First-principles data

CsRhTe2 (space group R-3m) by r²SCAN+rVV10 -> V<sub>zz</sub> at the Te nucleus -10.2 ×10²¹ V/m², asymmetry parameter η of the Te EFG tensor 0.00
B<sub>4</sub>O<sub>12</sub>Sc<sub>3</sub>Y (space group P-1), (1-12) surface, 3 O termination above O by r2SCAN -> vertical relaxation of surface oxygen (negative towards the centre of the slab) -0.12 Å
Mn<sub>5</sub>PdPt<sub>4</sub> (space group Pmmm) by r2SCAN -> g(E<sub>F</sub>) 0.090 per eV per atom
NaYZn<sub>17</sub> (space group R3m) by r2SCAN -> ΔE<sub>f</sub> -0.17 eV per atom
BrCu<sub>2</sub>Te (space group P4mm) by anisotropic Eliashberg theory in r²SCAN -> anisotropic Eliashberg T<sub>c</sub> (r2SCAN) 0.3 K
AlGaAs<sub>2</sub>(110)/Nb<sub>3</sub>Sn interface by r2SCAN -> specific interfacial energy 0.82 J m-2
GeSc<sub>2</sub>Zn<sub>16</sub> (space group R3m) by r2SCAN -> 3d-projected local density of states at the Fermi level per eV per scandium atom 0.83, 3d-projected local density of states at the Fermi level per eV per zinc atom 0.007, 4s-projected local density of states at the Fermi level per eV per germanium atom 0.059, 4p-projected local density of states at the Fermi level per eV per germanium atom 0.19
Cl<sub>6</sub>MgTlY (space group P-31c) by HSE06 -> computed minimum vertical gap between the valence and conduction bands 5.36 eV, computed band-gap energy (incl. SOC) 5.09 eV, computed E<sub>g</sub>^dir (with SOC) 5.09 eV
C<sub>6</sub>H<sub>3</sub>Br<sub>3</sub>N<sub>2</sub> (space group Pca2<sub>1</sub>) by r²SCAN+rVV10 -> ⟨q<sub>Bader</sub>⟩(C) 0.33 e, ⟨q<sub>Bader</sub>⟩(N) -1.24 e, ⟨q<sub>Bader</sub>⟩(Br) 0.02 e
β-Al<sub>2</sub>O<sub>5</sub>Ti (space group Cmcm), (011) surface by r2SCAN -> surface energy σ 0.98 J m-2
NaO<sub>2</sub>Pr (space group I4<sub>1</sub>/amd) by r2SCAN -> rigidity modulus 42.6 GPa, E 110 GPa, Poisson coefficient 0.30, mass density 5.11 g/cm³, hydrostatic bulk modulus 77.9 GPa, universal anisotropy 1.0
Ba<sub>2</sub>Cu<sub>3</sub>F<sub>14</sub>Sr (space group C2/c), neutral vacant Ba site (VBa), Ba-rich conditions by r2SCAN -> formation energy E<sub>f</sub> 11.74 eV
C18H24I2 (space group P-1) by r²SCAN+rVV10 -> ⟨q<sub>Bader</sub>⟩(C) 0.00 e, ⟨q<sub>Bader</sub>⟩(H) 0.01 e, ⟨q<sub>Bader</sub>⟩(I) -0.11 e
IrCo5 (space group P-62m), (10-10) surface, 7.5 Å film by r2SCAN -> N(E) within ~0.2 eV of E<sub>F</sub> 0.795 states/eV per atom, spin polarization P close to the Fermi level -63.21 %, largest atomic spin magnetic moment 2.148 Bohr magnetons
Y3CoZn (space group P-1) by r2SCAN -> net spin moment 0.00 μB/atom
BaSrGeO4 (space group P212121), holes by r²SCAN + SOC (remark: The holes are so heavy that they may hop rather than move in bands, which the calculation assumes) -> thermoelectric power at 900 K and a carrier density of 1e+18 cm⁻³ 859 μV/K, thermoelectric power at 900 K and a carrier density of 1e+19 cm⁻³ 660 μV/K, thermoelectric power at 900 K and a carrier density of 1e+20 cm⁻³ 462 μV/K, thermoelectric power at 900 K and a carrier density of 1e+21 cm⁻³ 266 μV/K
AsCdGaS (space group R3m) by r2SCAN -> ⟨q<sub>Bader</sub>⟩(Cd) 0.82 e, ⟨q<sub>Bader</sub>⟩(Ga) 0.89 e, ⟨q<sub>Bader</sub>⟩(As) -0.76 e, ⟨q<sub>Bader</sub>⟩(S) -0.95 e
phenakite-type AsLiO<sub>4</sub>Zn by r2SCAN -> pressure derivative of the band gap 36.2 meV/GPa, computed dE_g/d ln V -2.84 eV, computed derivative of the smallest direct gap with respect to ln V -2.84 eV, hydrostatic bulk modulus 78.5 GPa
Fe<sub>12</sub>La<sub>2</sub>P<sub>7</sub> (space group Pm) by r2SCAN -> P 3p PDOS per atom integrated over occupied states 3.9, mean energy of the filled phosphorus 3p states measured from the Fermi level -5.00 eV
Sr<sub>0.5</sub>Pb<sub>0.5</sub>SnO<sub>3</sub>–KNbO<sub>3</sub> heterointerface, coherently strained to (001)-oriented Sr<sub>0.5</sub>Pb<sub>0.5</sub>HfO<sub>3</sub> by a dielectric-dependent hybrid + SOC -> valence band offset ΔE<sub>v</sub> (positive if lower in KNbO<sub>3</sub>) 0.138 eV, computed E<sub>g</sub>(Sr<sub>0.5</sub>Pb<sub>0.5</sub>SnO<sub>3</sub>) 3.198 eV, computed E<sub>g</sub>(KNbO<sub>3</sub>) 2.697 eV
Sc6SbTe2 (space group Pnma) by r2SCAN -> ⟨q<sub>Bader</sub>⟩(Sb) -2.28 e, ⟨q<sub>Bader</sub>⟩(Te) -1.69 e
MgO<sub>4</sub>Se (space group Cmcm), vacant Mg site (VMg) by r²SCAN with HSE06 band edges -> 0–0 transition energy for electron capture starting from charge state -1 2.84 eV, structural relaxation energy after a defect of charge -1 captures an electron 1.27 eV, average vibrational quantum for electron capture by a centre of charge -1 82 meV, lower bound on the Huang–Rhys factor S for electron capture in charge state -1 15.5, configuration-coordinate crossing-point barrier for electron capture by the -1 charge state 0.48 eV, E<sub>em</sub> (radiative e⁻ capture, initial charge -1) 1.57 eV
CoC8O4F4·4H2O (space group P-1) by r²SCAN+U+rVV10 -> V<sub>zz</sub> at the Co nucleus -9.97 ×10²¹ V/m², asymmetry parameter η of the Co EFG tensor 0.85, Co quadrupolar coupling magnitude 101 MHz, highest nuclear quadrupole resonance frequency of cobalt 20.0 MHz
NSe<sub>2</sub>Ti<sub>6</sub> (space group C2/m) by r2SCAN -> Ti 3d PDOS per atom integrated over occupied states 2.9, mean energy of the filled titanium 3d states measured from the Fermi level -1.77 eV, N 2p PDOS per atom integrated over occupied states 4.2, mean energy of the filled nitrogen 2p states measured from the Fermi level -5.33 eV, Se 4p PDOS per atom integrated over occupied states 4.5, mean energy of the filled selenium 4p states measured from the Fermi level -5.97 eV